{"formula": "W2PbBa3O6F8", "sg": "P1, no. 1", "xc": "LDA", "remark": "doubtful", "hole eff. mass (directional harmonic avg.) [mₑ]": 4.849}
{"formula": "Mg4SiGeO8", "sg": "P3m1", "xc": "r2SCAN-L", "hole eff. mass (directional harmonic avg.) [mₑ]": 3.643, "mixing enthalpy with respect to P-3m1 Mg2SiO4 and P-3m1 Mg2GeO4 [meV atom⁻¹]": 1.313}
{"formula": "rhombohedral S", "xc": "r2SCAN+D3(BJ)", "hole eff. mass (directional harmonic avg.) [mₑ]": 2.337}
{"formula": "Zn8SSe7", "sg": "P3m1, no. 156", "xc": "GGA-PBEsol", "hole eff. mass (directional harmonic avg.) [mₑ]": 0.289}
{"formula": "K6OTe2", "sg": "Fm-3m", "xc": "GGA-PBEsol", "hole eff. mass (directional harmonic avg.) [mₑ]": 0.636, "arithmetic mean of the Voigt and Reuss shear moduli [GPa]": 9.00, "isotropic Young's modulus in the Voigt–Reuss–Hill (VRH) scheme [GPa]": 22.25, "elastic tensor component C11 [GPa]": 27.50, "elastic tensor component C12 [GPa]": 7.35}
{"formula": "Sc2SnSe2Te2", "sg": "C2, no. 5", "case": "ordered, space group C2", "xc": "revTPSS", "hole eff. mass (directional harmonic avg.) [mₑ]": 0.333}
{"formula": "Mg2ZnCdSe4", "sg": "Cm", "xc": "HSE", "hole eff. mass (directional harmonic avg.) [mₑ]": 0.466, "arithmetic mean of the Voigt and Reuss shear moduli [GPa]": 19.17, "isotropic Young's modulus in the Voigt–Reuss–Hill (VRH) scheme [GPa]": 51.19, "highest phonon frequency at q = 0 for the cell used in the calculation [cm^-1]": 295.0, "mixing enthalpy with respect to Cm MgCdSe2 and Cm MgZnSe2 [meV atom⁻¹]": 5.693, "Voigt-Reuss-Hill Poisson ratio ν_VRH": 0.335}
{"formula": "PdSr2TeO6", "sg": "C2/m, no. 12", "xc": "r²SCAN", "hole eff. mass (directional harmonic avg.) [mₑ]": 2.986}
{"formula": "Li3N", "sg": "P6/mmm", "xc": "TASK", "hole eff. mass (directional harmonic avg.) [mₑ]": 1.318}
{"formula": "GaIn7Se4S4", "sg": "P3m1, no. 156", "xc": "r2SCAN+D3(BJ)", "hole eff. mass (directional harmonic avg.) [mₑ]": 0.332}
{"formula": "C2H8BrN", "sg": "C2/m, no. 12", "xc": "r2SCAN+D4", "hole eff. mass (directional harmonic avg.) [mₑ]": 1.978}
{"formula": "Cd2SeTe", "sg": "P-4m2, no. 115", "xc": "r2SCAN+SOC", "hole eff. mass (directional harmonic avg.) [mₑ]": 0.169}
{"formula": "CdCN2", "sg": "R-3m, no. 166", "case": "under biaxial strain of -0.8% in the (0001) plane", "xc": "GLLB-SC", "remark": "doubtful", "hole eff. mass (directional harmonic avg.) [mₑ]": 0.678}
{"formula": "NaAuH2", "sg": "R-3m", "xc": "LDA", "remark": "doubtful: it relaxed to a cell whose proportions differ from the given one's by over 8%", "hole eff. mass (directional harmonic avg.) [mₑ]": 0.283, "arithmetic mean of the Voigt and Reuss shear moduli [GPa]": 7.07, "isotropic Young's modulus in the Voigt–Reuss–Hill (VRH) scheme [GPa]": 19.87, "elastic tensor component C11 [GPa]": 36.31, "elastic tensor component C12 [GPa]": 28.95, "elastic tensor component C13 [GPa]": 31.38}
{"formula": "Gd2CN2O2", "sg": "P-3m1, no. 164", "case": "under biaxial strain of -0.75% in the (0001) plane", "xc": "HSE", "remark": "doubtful", "hole eff. mass (directional harmonic avg.) [mₑ]": 2.762}
{"formula": "TaRbSe2", "sg": "P-6m2, no. 187", "xc": "r²SCAN", "hole eff. mass (directional harmonic avg.) [mₑ]": 0.568}